cubic antiperovskite Na3OCl, H interstitial, growth conditions giving the lowest defect formation energy by r2SCAN with HSE06 band edges => formation energy at the VBM for charge state +1 -1.79 eV, formation energy at the VBM for charge state -1 4.46 eV
Al2SbAs (P-4m2), As interstitial, growth conditions giving the lowest defect formation energy by r2SCAN+rVV10 with HSE06 band edges => formation energy at the VBM for charge state +1 2.91 eV, formation energy at the VBM for charge state 0 3.18 eV, formation energy at the VBM for charge state -1 3.92 eV
BaZrO3 (I4/mcm), Ba vacancy, in the growth that favours it most by r2SCAN with HSE06 band edges => formation energy at the VBM for charge state +2 3.34 eV, formation energy at the VBM for charge state +1 3.65 eV, formation energy at the VBM for charge state -2 5.06 eV
SnSiSe3 (P21/c), Sn on the Se site, lattice site 4e (0.51, 0.72, 0.81), growth environment where the defect forms most readily by r2SCAN+rVV10 with HSE06 band edges => formation energy at the VBM for charge state +2 1.70 eV, formation energy at the VBM for charge state +1 1.45 eV, formation energy at the VBM for charge state 0 1.78 eV, formation energy at the VBM for charge state -1 2.88 eV, formation energy at the VBM for charge state -2 4.02 eV
LiAlGe (F-43m), B atom occupying a Ge lattice site, growth conditions giving the lowest defect formation energy by r2SCAN with HSE06 band edges => formation energy at the VBM for charge state 0 0.95 eV, formation energy at the VBM for charge state -1 0.97 eV
Rb4ThMo4O16 (C2/c), Ba atom occupying a Rb lattice site, 8f site at (0.23, 0.25, 0.65), most favorable growth conditions for the defect by r2SCAN with HSE06 band edges (remark: further charges may be stable) => formation energy at the VBM for charge state +1 -3.01 eV, formation energy at the VBM for charge state 0 0.81 eV
spinel zinc rhodate, Zn interstitial, growth conditions giving the lowest defect formation energy by r2SCAN with HSE06 band edges => formation energy at the VBM for charge state +2 1.55 eV, formation energy at the VBM for charge state -1 6.55 eV, formation energy at the VBM for charge state -2 9.41 eV
MgAl2TiO6 (R3), missing Mg atom, growth conditions giving the lowest defect formation energy by r2SCAN with HSE06 band edges => formation energy at the VBM for charge state +2 2.13 eV, formation energy at the VBM for charge state -1 5.13 eV, formation energy at the VBM for charge state -2 7.07 eV
2H-molybdenum(IV) sulfide (P63/mmc), missing S atom, growth conditions giving the lowest defect formation energy by r2SCAN+rVV10 with HSE06 band edges => formation energy at the VBM for charge state 0 1.57 eV, formation energy at the VBM for charge state -1 2.53 eV, formation energy at the VBM for charge state -2 4.18 eV
antifluorite potassium chloroplatinate (Fm-3m), missing Cl atom, at the chemical potentials of the host's decomposition phases by r2SCAN+rVV10 with HSE06 band edges => formation energy at the VBM for charge state +1 -0.33 eV, formation energy at the VBM for charge state 0 0.82 eV, formation energy at the VBM for charge state -1 3.66 eV
scheelite-type scandium orthovanadate (I41/a), Cl atom occupying an O lattice site, growth conditions giving the lowest defect formation energy by r2SCAN with HSE06 band edges (remark: further charges may be stable) => formation energy at the VBM for charge state +1 -0.57 eV, formation energy at the VBM for charge state 0 2.16 eV
Mg3N2 (Ia-3), interstitial H, in the growth that favours it most by r2SCAN with HSE06 band edges => formation energy at the VBM for charge state +1 -0.95 eV, formation energy at the VBM for charge state -1 4.11 eV
SrMgP3O2N5 (P21/c), O on the N site, lattice site 4e (0.32, 0.02, 0.7), growth environment where the defect forms most readily by r2SCAN with HSE06 band edges => formation energy at the VBM for charge state 0 1.99 eV, formation energy at the VBM for charge state -1 4.86 eV
xenotime erbium orthophosphate, Hf atom occupying an Er lattice site, growth conditions giving the lowest defect formation energy by r2SCAN with HSE06 band edges => formation energy at the VBM for charge state +1 -3.81 eV, formation energy at the VBM for charge state 0 2.22 eV, formation energy at the VBM for charge state -2 16.18 eV, formation energy at the VBM for charge state -3 23.27 eV
CaIn2S4 (Cccm), interstitial S, in the growth that favours it most by r2SCAN with HSE06 band edges (remark: further charges may be stable) => formation energy at the VBM for charge state -2 4.89 eV
Ca2BiGaO6 (P21/c), Ga on Bi's site, in equilibrium with the phases into which the crystal would decompose by r2SCAN with HSE06 band edges => formation energy at the VBM for charge state +3 0.12 eV, formation energy at the VBM for charge state +2 -0.29 eV, formation energy at the VBM for charge state +1 0.70 eV, formation energy at the VBM for charge state 0 2.14 eV, formation energy at the VBM for charge state -1 3.88 eV, formation energy at the VBM for charge state -2 5.37 eV
cobalt diphosphide (P21/c), C atom occupying a P lattice site, lattice site 4e (0.16, 0.13, 0.82), growth environment where the defect forms most readily by r2SCAN with HSE06 band edges (remark: further charges may be stable) => formation energy at the VBM for charge state -1 3.40 eV
dibarium titanate (P21/c), Ta atom occupying a Ti lattice site, growth conditions giving the lowest defect formation energy by r2SCAN with HSE06 band edges (remark: further charges may be stable) => formation energy at the VBM for charge state +1 -3.63 eV
AgCdInS3 (Cm), Ag on the Cd site, growth conditions giving the lowest defect formation energy by r2SCAN+rVV10 with HSE06 band edges => formation energy at the VBM for charge state -1 0.97 eV
potassium beryllium phosphate (Pna21), missing O atom, at (0.01, 0.59, 0.01) on Wyckoff site 4a, growth optimized to form this defect by r2SCAN with HSE06 band edges (remark: further charges may be stable; From another starting structure this defect rearranged the whole cell, so a lower form exists, its energies are upper limits, and its levels may be wrong) => formation energy at the VBM for charge state +2 -3.31 eV, formation energy at the VBM for charge state +1 -1.57 eV, formation energy at the VBM for charge state 0 1.26 eV
β-tricalcium dinitride, H interstitial, growth conditions giving the lowest defect formation energy by r2SCAN with HSE06 band edges => formation energy at the VBM for charge state +1 -0.83 eV, formation energy at the VBM for charge state -1 2.33 eV
3R-molybdenum(IV) telluride (R3m), Te interstitial, growth conditions giving the lowest defect formation energy by r2SCAN+rVV10 with HSE06 band edges (remark: further charges may be stable) => formation energy at the VBM for charge state +2 3.42 eV, formation energy at the VBM for charge state +1 3.60 eV, formation energy at the VBM for charge state 0 3.77 eV, formation energy at the VBM for charge state -1 4.86 eV, formation energy at the VBM for charge state -2 6.52 eV
CuBSe2 (Pna21), Br atom occupying a Se lattice site, at (0.06, 0.6, 0.66) on Wyckoff site 4a, growth optimized to form this defect by r2SCAN with HSE06 band edges => formation energy at the VBM for charge state +1 1.34 eV, formation energy at the VBM for charge state 0 2.70 eV, formation energy at the VBM for charge state -1 4.57 eV
SrCuInS3 (P21/m), Li atom occupying a Sr lattice site, growth conditions giving the lowest defect formation energy by r2SCAN with HSE06 band edges (remark: further charges may be stable) => formation energy at the VBM for charge state -1 0.94 eV
K4Er3ScO8 (R-3m), Ho atom occupying an Er lattice site, growth conditions giving the lowest defect formation energy by r2SCAN with HSE06 band edges => formation energy at the VBM for charge state 0 0.03 eV
trirutile zinc tantalate, Zn on the Ta site, growth conditions giving the lowest defect formation energy by r2SCAN with HSE06 band edges => formation energy at the VBM for charge state 0 4.92 eV, formation energy at the VBM for charge state -3 7.69 eV
GeSb2Te4 (R3m), F on Te's site, site 3a at 0 0 0.11, in the growth that favours it most by r2SCAN+rVV10 with HSE06 band edges => formation energy at the VBM for charge state +1 1.08 eV, formation energy at the VBM for charge state 0 1.04 eV, formation energy at the VBM for charge state -1 1.04 eV
Lu2Ti4O11 (C2/c), Ti on Lu's site, in the growth that favours it most by r2SCAN with HSE06 band edges (remark: further charges may be stable) => formation energy at the VBM for charge state +1 -2.91 eV, formation energy at the VBM for charge state 0 0.91 eV, formation energy at the VBM for charge state -1 4.97 eV, formation energy at the VBM for charge state -2 9.26 eV
Ca2Zr3O8 (C2/m), N atom occupying an O lattice site, 4i site at (0.1, 0, 0.41), under the growth conditions most favorable for the defect by r2SCAN with HSE06 band edges => formation energy at the VBM for charge state +3 -0.60 eV, formation energy at the VBM for charge state 0 2.18 eV, formation energy at the VBM for charge state -1 4.26 eV
chalcopyrite-type zinc tin antimonide, missing Sb atom, growth conditions giving the lowest defect formation energy by r2SCAN+rVV10 with HSE06 band edges => formation energy at the VBM for charge state 0 1.67 eV, formation energy at the VBM for charge state -1 1.69 eV
BaLa2Sc2O7 (P42/mnm), F atom occupying an O lattice site, Wyckoff position 8j (0.3, 0.3, 0.29), chemical potential limit giving the lowest defect formation energy by r2SCAN with HSE06 band edges (remark: further charges may be stable) => formation energy at the VBM for charge state +1 -3.74 eV, formation energy at the VBM for charge state -1 5.76 eV
Bi7Ta3O18 (P1), interstitial Bi, in the growth that favours it most by r2SCAN with HSE06 band edges (remark: further charges may be stable) => formation energy at the VBM for charge state +3 -3.78 eV, formation energy at the VBM for charge state +1 1.25 eV